Simulation summary

Compound  Symmetry  Method  Remark  Result
Sr8Al11SbO24Se2  P-4  hybrid DFT (HSE06)  -  total magnetic moment 0.00 μB per formula unit
orthorhombic HfNb₂VO₈ (hafnium niobium vanadium oxide)  #47  DFT (r2SCAN)  another spin order may be lower  magnetic moment 2.96 μB per formula unit
Ti3Nb3B4  Amm2  DFT (r2SCAN)  -  magnetic moment per formula unit 0.54 μB
monoclinic BaCu₅S₄ (barium copper sulfide)  #8  DFT (r2SCAN)  -  magnetic moment per formula unit 0.00 μB
tetragonal BaVNiSb₂ (barium vanadium nickel antimonide)  #119  DFT (LDA)  another spin order may be lower  total spin moment 1.04 μB per formula unit
Ce2SbO2  I4/mmm  SCAN  -  net magnetic moment 1.12 μB per formula unit
monoclinic Y₅Ru₂O₁₂ (yttrium ruthenium oxide)  #12  DFT (r2SCAN)  -  total magnetic moment per formula unit 0.00 μB
monoclinic K₃Ce₂YSe₆ (potassium cerium yttrium selenide)  #12  r²SCAN+rVV10  -  total magnetic moment per formula unit 0.00 μB
TlPb3S3F  P3m1  r²SCAN+rVV10  -  total magnetic moment per formula unit 0.00 μB
tetragonal Ta-Rh-Ir compound TaRh₂Ir  #139  DFT (r2SCAN)  -  net magnetic moment per formula unit 0.00 μB
tetragonal potassium monouranate  #139  hybrid DFT (HSE06)  -  total magnetic moment 0.00 μB per formula unit
trigonal HfCrC (hafnium chromium carbide)  #156  TPSS  another spin order may be lower  net magnetic moment 1.76 μB per formula unit
tetragonal Ir-Au compound Ir₂Au₃  #129  DFT (r2SCAN)  -  magnetic moment 0.00 μB per formula unit
tetragonal perovskite monostrontium ruthenate  #140  DFT (PBE)  -  magnetic moment 1.89 μB per formula unit
triclinic MoScSbO₆  #2  r²SCAN+rVV10  -  net magnetic moment 0.00 μB per formula unit
monoclinic Ir₉N₂H₆As₉S₉  #4  rev-vdW-DF2  -  total magnetic moment 0.00 μB/formula unit
orthorhombic HfTa₂Se₄ (hafnium tantalum selenide)  #58  r²SCAN+rVV10  -  net moment 0.00 μB/formula unit
full-Heusler SnNi₂Mn  -  DFT (PBE)  -  magnetic moment per formula unit 4.09 μB
Y2NbPt3Si4  P-4m2  DFT (r2SCAN)  -  total spin moment 0.00 μB per formula unit
orthorhombic ReRuB₂ (rhenium ruthenium boride)  #44  DFT (r2SCAN)  -  total spin moment 0.00 μB per formula unit
rhombohedral Sn₂Te₃ (tin telluride)  #166  rev-vdW-DF2  -  magnetic moment 0.00 μB per formula unit
trigonal CrTi₂CN₂  #164  PW91  another spin order may be lower  net magnetic moment per formula unit 2.38 μB
ScMg3  Fm-3m  DFT (r2SCAN)  -  net moment 0.00 μB/formula unit
tetragonal Fe-Pt-Co compound FePtCo₆  #123  LAK  another spin order may be lower  net moment 14.50 μB/formula unit
orthorhombic Au-Co-In-Sn compound Au₄CoIn₂Sn  #25  DFT (PBEsol)  another spin order may be lower  total spin moment 1.82 μB/formula unit
monoclinic AlSnTaO₆ (aluminum tin tantalum oxide)  #3  r²SCAN+rVV10  -  magnetic moment 0.00 μB/formula unit
gamma-nickel(II) orthosilicate  -  TPSS  other calculations of this phase find no net moment  total magnetic moment 4.00 μB/formula unit
tetragonal V-W-Cr compound VWCr₂  #123  DFT (r2SCAN)  -  magnetic moment 0.66 μB per formula unit
CuSb2As  P4mm  DFT (r2SCAN)  -  total magnetic moment 0.00 μB/formula unit
CsLaS2  R-3m  hybrid DFT (HSE06)  -  net moment 0.00 μB/formula unit
fct PtCo  -  optB88-vdW  -  magnetic moment 2.20 μB per formula unit
hexagonal PbInNb₁₆Si₆C₈  #174  DFT (r2SCAN)  -  magnetic moment 0.00 μB per formula unit